First-principles data

Zr2NiAs4 (space group P-4m2)
functional: GGA-PBEsol
lowest zone-centre optic mode frequency (negative when imaginary): 91.78 cm-1

Al2InGa2As5 (space group Cm), +2.4% biaxial strain in the (010) plane, other dimensions held
functional: PET-OMAD-S+D3(BJ) (machine-learned potential)
lowest zone-centre optic mode frequency (negative when imaginary): 48.81 cm-1

Pb3MgPtTe5 (space group R3m)
functional: PET-OMat-S (machine-learned potential)
lowest zone-centre optic mode frequency (negative when imaginary): 28.64 cm-1

ReTiS3Se (space group P3m1)
functional: rVV10
lowest zone-centre optic mode frequency (negative when imaginary): 29.53 cm-1